When Sr2CaTi3O9 (strontium calcium titanium oxide) (P4/mmm) is calculated with SevenNet-l3i5 (machine-learned potential), the volume of the conventional unit cell is 181.4 Å³ and the number of atoms in the cell is 15. We ran PET-MAD-S 1.6 (machine-learned potential) on CaLa4Te5 (I4/mmm) and found that its unit cell volume is 669.9 Å³ and its number of atoms in the cell is 20. When Pb2Sn2SeSTe2 (P2/m) is calculated with SCAN, the volume of the unit cell is 238.5 Å³ and the number of formula units Z is 1. We ran SG4 on LaGaZn intermetallic (C2/m) and found that its unit-cell volume is 259.1 Å³, its number of atoms in the cell is 12 and its volume per atom is 21.59 Å³. When Cd2SeTe (P3m1) is calculated with AM05, the cell volume (4 atoms) is 126.5 Å³ and the volume per atom is 31.62 Å³. When La2RhAgGa (P21/m) is calculated with r²SCAN, the unit cell volume (Z = 2) is 246.2 Å³. When Cu3Ni intermetallic (I4/mmm) is calculated with MEAM (force field), the volume of the conventional unit cell (Z = 2) is 92.58 Å³. When HfVO4 (hafnium vanadium oxide) (I-4m2) is calculated with GGA-PBE, the unit cell volume is 151.1 Å³, the number of atoms in the cell is 12 and the volume per atom is 12.59 Å³. When CuBiSeTe (R-3m) is calculated with rev-vdW-DF2, the unit cell volume (hexagonal axes) is 648.3 Å³ and the number of formula units Z is 6. When Pb3(B3O7)(NO3) (Pnma) is calculated with revTPSS, the unit cell volume (Z = 4) is 942.5 Å³. We ran r²SCAN on Sc6Rh8Ir8Si7 (Fm-3m) and found that its unit cell volume is 1723 Å³ and its number of formula units Z is 4. When Ba8MgAu2 intermetallic (C2/m) is calculated with r²SCAN, the conventional cell volume is 1031 Å³ and the number of formula units Z is 2. When Ag4Au5Pd intermetallic (P2/m) is calculated with HSEsol, the conventional cell volume (Z = 1) is 165.9 Å³. When Mn3CoSb5 (manganese cobalt antimonide) (Cmc21) is calculated with r2SCAN+rVV10, the unit cell volume is 741.2 Å³ and the number of formula units Z is 4. We ran r2SCAN+D4 on Fr2CsI3Cl6 (C2/m) and found that its cell volume V is 867.8 Å³ and its number of formula units Z is 2. We ran PET-OMAD-S (machine-learned potential) on Y4Se3S (Pm-3m) and found that its unit-cell volume is 178.3 Å³, its number of formula units Z is 1 and its volume per atom is 22.29 Å³. We ran rigid-ion Morse (force field) on β-cristobalite silicon dioxide (I-42d) (remark: doubtful) and found that its volume of the conventional unit cell is 204.1 Å³ and its number of atoms in the cell is 12. When MgHf3C (Pm-3m) is calculated with PET-MAD-S 1.6 (machine-learned potential), the unit-cell volume (Z = 1) is 92.51 Å³ and the volume per atom is 18.50 Å³. When B1 yttrium monoselenide is calculated with PET-OMAD-S (machine-learned potential), the conventional cell volume is 184.2 Å³ and the number of formula units Z is 4. We ran r2SCAN+rVV10 on Li6Cd2ZnSi3Se12 (Pc) and found that its cell volume (48 atoms) is 1124 Å³. We ran rVV10 on C6Al2Cl10N2S4 (P-1) and found that its unit cell volume (24 atoms) is 519.3 Å³ and its volume per atom is 21.64 Å³. When CsRa4B3N6 (Im-3m) is calculated with r²SCAN, the unit cell volume (Z = 2) is 598.1 Å³. When V9Nb2 intermetallic (C2/m) is calculated with GGA-PBEsol, the cell volume V (22 atoms) is 303.9 Å³. We ran GGA-PBEsol on ScBN2 (P3m1) and found that its unit cell volume (4 atoms) is 39.80 Å³.